We ran r2SCAN on PdAg₆Au (No. 187) and found that its absorption cross section per unit volume of a small sphere in water from 400 to 700 nm is 34 μm²/μm³ and its absorption cross section per unit volume of a small sphere in water from 700 to 1350 nm is 2.1 μm²/μm³. When Mg₂AgGa (No. 123) is calculated with r2SCAN, the absorption cross section per unit volume of a small sphere in water from 400 to 700 nm is 13 μm²/μm³ and the absorption cross section per unit volume of a small sphere in water from 700 to 1350 nm is 1.7 μm²/μm³. When PdPt₃ (No. 65) is calculated with r2SCAN, the absorption cross section per unit volume of a small sphere in water from 400 to 700 nm is 11 μm²/μm³ and the absorption cross section per unit volume of a small sphere in water from 700 to 1350 nm is 1.9 μm²/μm³. When ScNbS₄ (No. 12) is calculated with r2SCAN+rVV10, the absorption cross section per unit volume of a small sphere in water from 400 to 700 nm is 16 μm²/μm³ and the absorption cross section per unit volume of a small sphere in water from 700 to 1350 nm is 2.8 μm²/μm³. When Zr₂MoGa (No. 123) is calculated with r2SCAN, the absorption cross section per unit volume of a small sphere in water from 400 to 700 nm is 8.6 μm²/μm³ and the absorption cross section per unit volume of a small sphere in water from 700 to 1350 nm is 5.1 μm²/μm³. We ran r2SCAN on Sc₄Ru₂CuIn (No. 166) and found that its absorption cross section per unit volume of a small sphere in water from 400 to 700 nm is 16 μm²/μm³ and its absorption cross section per unit volume of a small sphere in water from 700 to 1350 nm is 8.4 μm²/μm³. When W3Mo (P2/m) is calculated with r2SCAN, the absorption cross section per unit volume of a small sphere in water from 400 to 700 nm is 10 μm²/μm³ and the absorption cross section per unit volume of a small sphere in water from 700 to 1350 nm is 5.3 μm²/μm³. When CoPtP (No. 129) is calculated with r2SCAN, the absorption cross section per unit volume of a small sphere in water from 400 to 700 nm is 13 μm²/μm³ and the absorption cross section per unit volume of a small sphere in water from 700 to 1350 nm is 5.7 μm²/μm³. When La2Au15Sn2 (R-3m) is calculated with r2SCAN, the absorption cross section per unit volume of a small sphere in water from 400 to 700 nm is 20 μm²/μm³ and the absorption cross section per unit volume of a small sphere in water from 700 to 1350 nm is 5.0 μm²/μm³. When RhPdGe (F-43m) is calculated with r2SCAN, the absorption cross section per unit volume of a small sphere in water from 400 to 700 nm is 18 μm²/μm³ and the absorption cross section per unit volume of a small sphere in water from 700 to 1350 nm is 6.7 μm²/μm³. We ran r2SCAN on Tm₃Cu₄Sn₄ (No. 12) and found that its absorption cross section per unit volume of a small sphere in water from 400 to 700 nm is 12 μm²/μm³ and its absorption cross section per unit volume of a small sphere in water from 700 to 1350 nm is 4.8 μm²/μm³. When Ir₃Ga (No. 44) is calculated with r2SCAN, the absorption cross section per unit volume of a small sphere in water from 400 to 700 nm is 9.5 μm²/μm³ and the absorption cross section per unit volume of a small sphere in water from 700 to 1350 nm is 3.4 μm²/μm³. We ran r2SCAN on Ca₂Au₆Sn (No. 164) and found that its absorption cross section per unit volume of a small sphere in water from 400 to 700 nm is 23 μm²/μm³ and its absorption cross section per unit volume of a small sphere in water from 700 to 1350 nm is 3.5 μm²/μm³.